## NiO3H3 [#146], compare: mixture
DFT-PBE results
band-gap energy calculated with the Perdew–Burke–Ernzerhof functional: 0.12 eV

## MnB2O4 [#15], compare: mixture
DFT-PBE results
band-gap energy calculated with the Perdew–Burke–Ernzerhof functional: 2.32 eV